Calculated properties

K2PbP2O7 (space group P-1) by r2SCAN → E_hull 0.0 meV atom⁻¹, cohesive energy of the solid 4.93 eV/atom, mass density 4.25 g/cc, ΔEf with SOC -2.307 eV/atom
C23H13Cl2NO (space group P-1) by r2SCAN+rVV10 → E_hull 227 meV atom⁻¹, cohesive energy of the solid 5.50 eV/atom, mass density 1.59 g/cc